Computed values

Q: What does PBEsol+DMFT give for Sc5Co4Sb [P4/mmm]?
A: The largest long-lived d-shell local moment in the paramagnetic state is 0.225 μB, the largest unscreened (instantaneous) d-shell local moment is 1.425 μB and the quasi-particle mass in units of the bare band mass is 1.310.

Q: What does r²SCAN+rVV10 give for ZrMnP2S [Cmmm]?
A: The highest magnetic moment on any atom is 2.57 μB, the μ0M is 0.00 T, the magnitude of the spin polarization at the Fermi level is 0.00 % and the energy by which FM order is favored over the best competing order is -6 meV per magnetic atom.

Q: What does HSE06 + spin-orbit coupling give for holes in CaAl12Si4O27 [P-3] (remark: The holes are so heavy that they may hop rather than move in bands, which the calculation assumes)?
A: The thermopower at 900 K for a doping level of 1e+18 cm⁻³ is 881 uV/K, the thermopower at 900 K for a doping level of 1e+19 cm⁻³ is 682 uV/K, the thermopower at 900 K for a doping level of 1e+20 cm⁻³ is 484 uV/K and the thermopower at 900 K for a doping level of 1e+21 cm⁻³ is 286 uV/K.

Q: What does r²SCAN give for YAgHfS4 [Imma]?
A: The αe is 1.14, the polaron binding energy for electrons is 39 meV, the polaron mass for electrons is 0.48 m_0, the hole–LO-phonon Fröhlich coupling αh is 1.36, the hole polaron binding energy is 47 meV and the hole polaron effective mass is 0.68 m_0.

Task: estimate the PET-OMat-S (machine-learned potential) result for Ca2Au2CoNiP4 [C222].
Answer: lowest q = 0 optical phonon frequency ν_opt (minus sign if imaginary) 39.11 cm^-1

Task: estimate the r²SCAN shifted to the HSE06 gap result for Cs1 O8 Rh1 S2 [P-3].
Answer: static refractive index n(0) 1.76, ε_inf 3.08, refractive index at 589 nm 1.79, static electronic birefringence 0.006, refractive-index anisotropy at 589 nm 0.010 and Abbe number Vd 29

Task: estimate the r²SCAN result for Al3 Ca1 Cu2 [Cmcm].
Answer: stiffness coefficient c44 67.2 GPa, stiffness coefficient c55 60.7 GPa and stiffness coefficient c66 50.9 GPa

Q: What does r²SCAN give for Ag1 B1 Pt2 [R-3m]?
A: The electronic density of states at the Fermi level N(EF) is 0.25 per eV per atom.

Task: estimate the r²SCAN result for Co3 Fe3 Ge2 [Pmmm].
Answer: avg. Bader charge (Fe) 0.24 e, avg. Bader charge (Co) -0.19 e and avg. Bader charge (Ge) -0.08 e

Q: What does r²SCAN+rVV10 give for C1 Cl15 Pa6 [I4mm]?
A: The energy above the hull (EAH) is 77 meV/atom, the atomisation energy per atom is 5.09 eV per atom, the volumetric mass density is 5.43 g/cm³ and the formation enthalpy with spin-orbit coupling is -1.977 eV per atom.

Task: estimate the r²SCAN result for Ag1 As2 Cu1 O6 [C2/c] (remark: without LO-TO splitting).
Answer: maximum zone-center phonon frequency (no LO-TO splitting) 886 cm^-1

Q: What does r²SCAN+rVV10 give for Ag1 As7 In24 Se24 [P1]?
A: The ΔHf is -0.53 eV per atom.

Task: estimate the r²SCAN result for LaZr3F15 [R3m].
Answer: mean atoms-in-molecules (AIM) basin volume for La 16.4 Å3, mean atoms-in-molecules (AIM) basin volume for Zr 9.7 Å3 and mean atoms-in-molecules (AIM) basin volume for F 14.8 Å3

Task: estimate the r²SCAN + spin-orbit coupling result for Pd1 Rh2 V1 [P4/mmm].
Answer: orbital moment per V atom (M ∥ c) -0.006 μB and orbital moment μL of V for spins parallel to the a axis -0.009 μB

Task: estimate the r²SCAN result for Ba1 In6 O12 Sr2 [P-6].
Answer: spontaneous polarization Ps 0.0 μC/cm²

Task: estimate the r²SCAN result for the V–Zn antisite pair in alpha-Zn2V2O7 (charge: 0).
Answer: formation energy of a close antisite pair 2.95 eV

Q: What does r²SCAN+rVV10 give for Ba5PbS6 [C2/m]?
A: The B/G ratio is 1.84, the longitudinal elastic wave velocity (vl) is 4.19 km s⁻¹, the S-wave velocity VS is 2.35 km s⁻¹, the average sound speed v_avg is 2.62 km s⁻¹, the characteristic Debye temperature Θ is 246 K and the κL,min is 0.50 W/(m·K).

Q: What does vdW-DF2 give for F6 N1 O2 V1 [Cmmm] (remark: doubtful)?
A: The reciprocal of the direction-averaged inverse hole effective mass is 5.359 m_0.

Task: estimate the r²SCAN result for ZrNbGa [I4/mmm].
Answer: modulus of rigidity 48.8 GPa, Young's modulus of elasticity 131 GPa, transverse contraction ratio 0.34, volumetric mass density 7.44 g/cm³, bulk modulus B 139 GPa and universal anisotropy index A^U 11

Task: estimate the r²SCAN result for YAu2 [Cmcm].
Answer: spectral width of the indefinite-permittivity range 0.00 eV and mean ε2 over 800–2500 nm (interband only, no Drude term) 43

Q: What does r²SCAN+rVV10 give for Ba3 La3 Se8 Y1 [R-3m]?
A: The optical dielectric constant (real part, 633 nm) is 3.3 and the imaginary part of the dielectric function at 633 nm is 1.1.

Task: estimate the r²SCAN result for Bi1 F4 Fr2 H2 K1 [I4/mmm] (remark: without LO-TO splitting).
Answer: maximum zone-center phonon frequency (no LO-TO splitting) 1257 cm^-1

Q: What does BEEF-vdW give for Rh3 Ru1 [P-6m2]?
A: The ΔHf is 0.02 eV per atom.

Q: What does r²SCAN give for ZnGa2Bi2 [P4/mbm]?
A: The ρλ product along the least favorable axis is 10.5 ×10⁻¹⁶ Ω m².

Task: estimate the r²SCAN with HSE06 band edges result for Eu_Ca in monoclinic CaGe2O5.
Answer: trap level Et − Ev (+/0) 3.10 eV and trap depth Ec − Et (+/0) 1.53 eV

Task: estimate the r²SCAN result for C3 Sc4 [I-43d].
Answer: αe 0.396, polaron binding energy for electrons 23 meV, hole–LO-phonon Fröhlich coupling αh 0.306, hole polaron binding energy 18 meV, hole polaron effective mass 0.22 m_0 and average ħω_LO 58 meV

Q: What does r²SCAN give for neutral V_Ir in Ge4 Ir1 Pt3 [Pm] (periodic cell with 32 atoms)?
A: The mean density of states in a window of roughly ±0.4 eV centred on EF is 0.247 states/eV per atom.

Q: What does r²SCAN give for BaPd6TiSe2S6 [R-3]?
A: The ΔHf is -0.81 eV per atom.

Q: What does r²SCAN give for Li2 Mg1 S4 U1 [P2/m]?
A: The density-of-states mass of conduction electrons is 2.6 m_0, the CB effective density of states at 300 K is 1e+20 cm^-3, the E(next same-spin CB) − E(lowest CB) is 0.20 eV, the exchange splitting between the conduction band minima of the two spin channels is 0.88 eV, the effective mass (holes) is 1.7 m_0 and the density of states effective mass of holes is 3.4 m_0.

Q: What does r²SCAN+rVV10 give for Br6 Ho1 Na1 Sr1 [P-31c] (remark: 4f levels left out)?
A: The energy above the hull (EAH) is 23 meV/atom and the volumetric mass density is 4.20 g/cm³.

Task: estimate the r²SCAN result for Co1 Rh3 [Imm2].
Answer: V/N 13.2 Å³/atom

Task: estimate the r²SCAN+rVV10 result for Li1 Pa2 Rb2 Se6 [C2/m].
Answer: b-axis electron effective mass 4.0 m_0 and electron mass parallel to the a-axis 6.8 m_0